BaPtTe [P6₃/mmc, No. 194]
functional: DFT (PBEsol)
cell volume: 169.7 Å³
number of formula units Z: 2

BaPdAgGa [R3m, No. 160]
functional: TPSS
cell volume (hexagonal axes, 12 atoms): 299.1 Å³

Hf₂SnGeO₈ [Cmmm, No. 65]
functional: vdW-DF3-opt2
cell volume: 283.2 Å³
number of formula units Z: 2

WIrB₄ [P6̄m2, No. 187]
functional: DFT (r2SCAN)
cell volume (6 atoms): 56.22 Å³

C15 ZrCr2 [Fd-3m]
functional: DFT (PBEsol)
cell volume (24 atoms): 350.4 Å³

Mg₅ZnO₆ [P2/m, No. 10]
functional: PET-OMat-S (machine-learned potential)
cell volume: 116.8 Å³
number of atoms in the cell: 12

SrCaBi3 [C2/c]
functional: DFT (r2SCAN)
cell volume (Z = 4): 682.2 Å³

UCd2P2O10 [C2/m]
functional: hybrid DFT (HSE06)
cell volume (30 atoms): 435.7 Å³
volume per atom: 14.52 Å³

FeCr2TiO6 [R3]
functional: DFT (r2SCAN)
cell volume (hexagonal axes, Z = 3): 298.2 Å³

BaGaAlO₄ [C2, No. 5]
functional: DFT (r2SCAN)
cell volume: 430.1 Å³
number of atoms in the cell: 28

TiTaSi₂ [Pmc2₁, No. 26]
functional: PET-OMat-S (machine-learned potential)
cell volume (8 atoms): 120.9 Å³

Rh₄PtNi [Pm, No. 6]
functional: DFT (r2SCAN)
cell volume (Z = 2): 165.2 Å³

Cd₄ZnHgS₆ [P1, No. 1]
functional: hybrid DFT (HSE06)
cell volume: 295.3 Å³
number of atoms in the cell: 12

Mg₄I₅Br₃ [Cm, No. 8]
functional: PBE+D3(BJ)
cell volume (24 atoms): 746.5 Å³

D019 Ti₃In [P6₃/mmc, No. 194]
functional: DFT (r2SCAN)
cell volume: 143.8 Å³
number of formula units Z: 2

ScGaAl₂N₄ [R3m, No. 160]
functional: DFT (r2SCAN)
cell volume (hexagonal axes): 279.9 Å³
number of formula units Z: 3